PBEsol run on AgLiC2N2 (R-3m) finished: lowest q = 0 optical phonon frequency ν_opt (minus sign if imaginary) = 62.42 1/cm, photon energy at which the absorption coefficient reaches 10 μm⁻¹ = 1.882 eV, power reflection coefficient at 589 nm = 29.08 %, index of refraction at 589 nm = 2.575, k (589 nm) = 1.320, index of refraction at 193 nm = 2.312
r²SCAN with spin–orbit coupling run on Ag2HgGeTe2Se2 (C2) (remark: The undoped crystal's own electrons and holes change the coefficient by 10 μV/K or more up to 10¹⁸ per cm³ at 300 K, up to 10¹⁹ at 600 K and up to 10²⁰ at 900 K, and the second set's often at heavier doping and lower temperature too. Those values, of which some even have their sign reversed, hang on the gap, and on giving electrons and holes the same relaxation time. r2SCAN usually makes a gap too narrow. HSE06 gives these bands a gap of 0.46 eV) finished: intrinsic σ/τ at 300 K = 0.049 ×10¹⁸ per Ω m s, intrinsic σ/τ at 600 K = 0.53 ×10¹⁸ per Ω m s, intrinsic σ/τ at 900 K = 1.7 ×10¹⁸ per Ω m s
r2SCAN run on TbAsSe (Pnma) finished: imaginary part of the dielectric constant due to interband transitions at 3 eV = 6.8, imaginary part of the dielectric constant due to interband transitions at 5 eV = 10
r2SCAN run on LiRbF2 (C2/c) finished: electron DOS effective mass = 0.55 m₀, effective DOS Nc (T = 300 K) = 1e+19 cm⁻³, energy separation to the next conduction band = 1.84 eV, hole effective mass = 24 m₀, density-of-states mass md* for holes = 32 m₀, VB effective density of states at 300 K = 4.5e+21 cm⁻³
r2SCAN run on Nb2Sr4O9 (P-1) finished: E_hull = 29 meV/atom, E_coh per atom = 6.19 eV/atom, crystal density = 5.21 g cm⁻³
HSE06 run on uranyl selenite (P2_1/m) finished: computed E_gap = 4.13 eV
r2SCAN run on GaIrRh2MgGe (Pnma) finished: crystal density = 11.24 g cm⁻³, E_compound − E_competing phases = 47 meV/atom, E_coh per atom = 4.99 eV/atom, DOS at EF = 0.35 per eV per atom
r2SCAN run on TlSm3C (Pm-3m) finished: band center ε_2p − EF of occupied C states = -1.79 eV
LDA run on ScMoCr4 (F-43m) finished: formation energy = 0.03 eV/atom
r2SCAN run on AlPt3 (Pm-3m) finished: CIELAB lightness = 83, color coordinate a* = 1, b* coordinate in CIELAB colour space = -4, metric chroma C*ab = 4
r²SCAN+rVV10 run on KLiSbCl6 (P-31c) finished: effective mass of electrons in the (001) plane = 2.0 m₀, electron effective mass me* along the c direction = 4.2 m₀
r²SCAN+SOC run on half-Heusler RhHfAs, (110) slab, 10.6 Å thick finished: electron work function = 3.92 eV
r²SCAN with HSE06 band edges run on hexagonal rubidium magnesium fluoride (P6_3/mmc), Cl_F defect, Wyckoff site 6h, x = 0.52, y = 0.04, z = 0.25, growth conditions giving the lowest defect formation energy finished: formation energy at the VBM for charge state +2 = -0.36 eV, formation energy at the VBM for charge state +1 = -0.06 eV, formation energy at the VBM for charge state 0 = 1.49 eV
r2SCAN run on SnIn2Co6Sb (P-6m2) finished: crystal density = 8.583 g cm⁻³, average distance from each atom to its closest neighbor = 2.485 angstrom, cell parameter a = 4.240 angstrom, cell length c = 10.23 angstrom, average Co-site bond length (11 nearest neighbors) = 2.691 angstrom
HSE06 run on Mo3S4 (P-1) finished: computed E_gap = 0.00 eV; vs lab value: Mo3S4 (Mo6PbS8 type, R-3): band gap = 0 eV (a metal, no gap)
r2SCAN run on Ga3RhCa3Ge2 (P-62m) finished: imaginary part of the dielectric constant due to interband transitions at 3 eV = 13, imaginary part of the dielectric constant due to interband transitions at 5 eV = 8.5
r2SCAN run on Mg6GeO8 (Fm-3m) finished: mass-specific isochoric heat capacity at 298 K = 0.781 J g⁻¹ K⁻¹
r²SCAN+rVV10 run on UGa2BaCl8 (Pmmm) finished: U spin moment magnitude (with SOC) = 1.81 μ_B, total spin magnetization with SOC = 1.91 μB per formula unit
r²SCAN+rVV10 run on X1-La2SiO5(100) with a CsCl-type TbZn(110) overlayer finished: smallest cross-interface atomic separation = 2.29 angstrom
r²SCAN+SOC run on GaSrSi (Pmmm) finished: atomic volume = 23.9 Å³ per atom
r²SCAN+rVV10 run on Ba2OS (Pmn2_1), T = 300 K finished: phononic part of the thermal conductivity for heat flow along the crystallographic a axis = 2.5 W/mK, LTC along the b-axis = 1.8 W/mK, phonon thermal conductivity parallel to c = 1.9 W/mK
r²SCAN+U, scaled to measurement run on monoclinic zinc tungstate finished: Mn²⁺ emission energy (r2SCAN+U) = 1.74 eV
r²SCAN+rVV10 run on glassy P11Se89 (remark: a learned potential made the glass) finished: volumetric mass density = 4.03 g cm⁻³
r2SCAN run on Np2N2Se (P-3m1) finished: effective mass of electrons in the (001) plane = 2.0 m₀, electron effective mass me* along the c direction = 38 m₀